Simulation summary

| Compound | Space group | Functional | Unit cell volume [Å³] | Number of formula units Z | Volume per atom [Å³] |
|---|---|---|---|---|---|
| CdCa | Fd-3m, No. 227 | PET-MAD-S 1.6 (machine-learned potential) | 409.2 | 8 | 25.57 |